La3Co2In4 [P-6] by r2SCAN -> g(EF) 0.30 per eV per atom
Ca4ZrN4 [P-1] by r2SCAN -> cell volume per atom 16.9 A^3/atom
Na3TmY2S6 [C2/m] by HSE06 (remark: 4f levels left out) -> computed direct band gap 3.65 eV
VNiRuGa [I-4m2] by r2SCAN -> V 3d partial density of states at the Fermi level per eV per V atom 0.69, Ni 3d partial density of states at the Fermi level per eV per Ni atom 0.41, Ru 4d partial density of states at the Fermi level per eV per Ru atom 0.16, Ga 4s partial density of states at the Fermi level per eV per Ga atom 0.003, Ga 4p partial density of states at the Fermi level per eV per Ga atom 0.10
ScAsS [P4/nmm], (110) facet by r2SCAN+rVV10 -> E_surf 0.83 J m⁻²
Ba3Au2Al9 [Immm] by r2SCAN -> ρλ along the worst axis 42.3 ×10⁻¹⁶ Ω m²
BaSrMgAsP [Cmc2_1], free holes by r2SCAN + spin-orbit coupling -> thermoelectric power at 900 K and a carrier density of 1e+18 cm⁻³ 675 uV/K, thermoelectric power at 900 K and a carrier density of 1e+19 cm⁻³ 480 uV/K, thermoelectric power at 900 K and a carrier density of 1e+20 cm⁻³ 290 uV/K, thermoelectric power at 900 K and a carrier density of 1e+21 cm⁻³ 126 uV/K
NaMg2AlS4 [I-42m] by r2SCAN+D4 -> computed minimum direct band gap 4.159 eV